First-principles data

r²SCAN gives Ba2EuNpO6 in P2_1/c a site moments (Eu) of 6.28 μB and a site moments (Np) of 1.50 μB. r2SCAN+U gives CsBaNpBr6 in P-31c a site moments (Np) of 3.78 μB. r2SCAN+U predicts that LiGaUCl6 in P-31c has a site moments (U) of 1.89 μB. r²SCAN predicts that double perovskite La2CuRhO6 has a site moments (Cu) of 0.79 μB and a site moments (Rh) of 0.37 μB. r2SCAN+rVV10 predicts that FrReCl6 in C2/c has a site moments (Re) of 1.21 μB. r2SCAN+rVV10 predicts that C14H12CoN4O2 in C2/c has a site moments (Co) of 2.38 μB. r²SCAN gives YMn2Al9 in P6/mmm a site moments (Y) of 0.17 μB. r2SCAN+U+rVV10 predicts that K2VBr6 in C2/m has a site moments (V) of 1.09 μB. r²SCAN predicts that Eu(OH)3 in P6_3/m has a site moments (Eu) of 5.98 μB. r2SCAN+U gives Li2UCl6 in P-31m a site moments (U) of 1.89 μB. r²SCAN gives MnPd5Bi in P4/mmm a site moments (Mn) of 4.23 μB. r2SCAN+U gives TlFeCrF6 in Cc a site moments (Fe) of 3.49 μB and a site moments (Cr) of 2.41 μB. r²SCAN gives Li4AgCu3F12 in Im-3 a site moments (Ag) of -0.13 μB, a site moments (Cu) of 0.56 μB and a site moments (F) of 0.04 μB. r2SCAN+rVV10 gives K2Np2VS6 in C2/m a site moments (Np) of 3.09 μB and a site moments (V) of 2.22 μB. r²SCAN gives Sc12Ni6Pt in Im-3 a site moments (Sc) of 0.11 μB and a site moments (Ni) of 0.05 μB. r2SCAN+U predicts that KPu2Br8 in P-1 has a site moments (Pu) of 4.42 μB.